Calculated properties

formula; space group; case; functional; remark; result
tetragonal Ag2CuNbTe4; P-42m; -; r2SCAN+rVV10; -; theoretical band gap 1.05 eV
rhombohedral Bi6NbO12; R-3; -; r²SCAN; -; "electrons per atom (filled shells, Bi 6s) 1.7; band centre from the Fermi level (filled shells, Bi 6s) -7.97 eV; electrons per atom (filled shells, Bi 6p) 1.3; band centre from the Fermi level (filled shells, Bi 6p) -3.57 eV; electrons per atom (filled shells, Nb 4d) 2.5; band centre from the Fermi level (filled shells, Nb 4d) -3.69 eV"
SrNiGe; Pnma; -; r²SCAN; -; "states at the Fermi level per eV per atom of its element (Sr 4d) 0.32; states at the Fermi level per eV per atom of its element (Ni 3d) 0.62; states at the Fermi level per eV per atom of its element (Ge 4s) 0.027; states at the Fermi level per eV per atom of its element (Ge 4p) 0.54"
La4BiSbSe2; P2/m; -; r2SCAN+rVV10; -; bulk modulus 64 GPa
CrTiSi2C4; P3m1; -; r²SCAN; -; formation energy -0.10 eV per atom
monoclinic In2Ti2O7; C2/m; nitrogen substituting for oxygen, Wyckoff 4i, at 0.43 0 0.73 in direct coordinates; HSE; -; "transition level above valence band (+3/+2) 1.48 eV; transition level below conduction band (+3/+2) 3.38 eV; transition level above valence band (0/-1) 2.10 eV; transition level below conduction band (0/-1) 2.76 eV"
hexagonal HfCo2Ga3; P6/mmm; -; r²SCAN; -; "unscreened plasma energy of free electrons 2.43 eV; least unscreened plasma energy over polarisations 1.70 eV; lowest plasmon 16.65 eV; sunlight absorbed by an opaque piece 47 %; daylight through a 10 nm film 32 %; width of hyperbolic range 0.00 eV"
monoclinic SnSbBS4; P21; electrons; r2SCAN + spin-orbit coupling; -; "Seebeck coefficient at 300 K (doping 1e+18 per cm³) -494 μV/K; Seebeck coefficient at 300 K (doping 1e+19 per cm³) -301 μV/K; Seebeck coefficient at 300 K (doping 1e+20 per cm³) -135 μV/K; Seebeck coefficient at 300 K (doping 1e+21 per cm³) -59 μV/K"
Ti4Fe2As3; -; (010) film, about 11 Å thick ({10-10} on the underlying hexagonal axes), with Zr for the outermost Ti; optPBE-vdW; -; net magnetic moment 0.35 μB per atom
Gd2Sc2Ga2O; I4/mmm; -; r²SCAN; -; volume 20.6 Å³ per atom
VCr2Ge; P42/mmc; -; r²SCAN; -; "colour CIELAB (L*) 80; colour CIELAB (a*) 0.00; colour CIELAB (b*) 0.00; colour CIELAB (C*) 0.00"
amorphous GeSe; -; -; r2SCAN+rVV10; "a learned potential made the glass; this method failed its lab check; its conductivities tend to be low"; "Allen-Feldman thermal conductivity at 300 K 0.205 W/(m K); thermal diffusivity at 300 K 0.137 mm²/s"